Simulation summary

At the r2SCAN+rVV10 with HSE06 band edges level, Al on Zn's site in CdZnSe2 (P3m1) (in the growth that favours it most) shows a formation energy E_f of the defect with charge +1 for a Fermi level at the top of the valence band of -1.17 eV and a formation energy E_f of the defect with charge 0 for a Fermi level at the top of the valence band of 0.57 eV. According to r2SCAN+rVV10, Li4Dy3HoTe8 (No. 166) (remark: 4f levels left out) has an energy above hull (E_hull) of 0.0 meV per atom, a density of 6.26 g cm⁻³ and an E_form (SOC) of -1.509 eV/atom.